| Compound | Symmetry | Theory | Result |
|---|---|---|---|
| ordered Mg₀.₆Hg₀.₄Se | I4̄m2, No. 119 | r²SCAN+rVV10 | conventional cell volume (20 atoms) 543.0 Å³; volume per atom 27.15 Å³ |
| Ca2GaSnN3 | Pnma | r2SCAN meta-GGA | conventional cell volume (28 atoms) 415.5 Å³ |